Calculated properties

According to r2SCAN+rVV10, C9H10CeNO12 (P-1) has a conduction-band effective mass at 4° from the a axis of 2.6 m₀ and an effective electron mass at 12° to the ab-plane normal of 18 m₀.